1. LuAuSn (space group F-43m): DFT-r2SCAN mean Bader atomic volume of lutetium 15.8 Å³, mean Bader atomic volume of gold 28.5 Å³, mean Bader atomic volume of tin 27.7 Å³
2. monoclinic RaCm2Si2S8 (space group Cc): r2SCAN+rVV10 mean Bader atomic volume of radium 30.3 Å³, mean atomic basin volume of curium from Bader analysis 19.9 Å³, mean Bader atomic volume of silicon 5.5 Å³, mean Bader atomic volume of sulfur 29.6 Å³
3. rhombohedral ZrNb3P6O24 (space group R3): DFT-r2SCAN mean Bader atomic volume of zirconium 10.0 Å³, mean Bader atomic volume of niobium 9.3 Å³, mean Bader atomic volume of phosphorus 2.8 Å³, mean Bader atomic volume of oxygen 16.7 Å³
4. monoclinic C8H20Cl4N2Pb (space group P2_1/c): r2SCAN+rVV10 mean Bader atomic volume of nitrogen 13.1 Å³, mean Bader atomic volume of hydrogen 5.7 Å³, mean Bader atomic volume of lead 23.8 Å³, mean Bader atomic volume of carbon 8.9 Å³, mean Bader atomic volume of chlorine 34.8 Å³
5. triclinic Pt3Ba4O9 (space group P1): DFT-r2SCAN mean Bader atomic volume of barium 23.3 Å³, mean Bader atomic volume of platinum 14.9 Å³, mean Bader atomic volume of oxygen 13.0 Å³
6. monoclinic AgPtLa2 (space group P2_1/m): DFT-r2SCAN mean Bader atomic volume of lanthanum 23.8 Å³, mean Bader atomic volume of platinum 31.7 Å³, mean Bader atomic volume of silver 28.4 Å³
7. tetragonal InOs2Pa2 (space group P4/mbm): DFT-r2SCAN mean Bader atomic volume of protactinium 19.8 Å³, mean Bader atomic volume of osmium 22.0 Å³, mean Bader atomic volume of indium 21.4 Å³
8. monoclinic ZnAg2Li2F6 (space group C2/m): DFT-r2SCAN mean Bader atomic volume of lithium 2.9 Å³, mean Bader atomic volume of silver 18.4 Å³, mean Bader atomic volume of zinc 8.3 Å³, mean Bader atomic volume of fluorine 13.2 Å³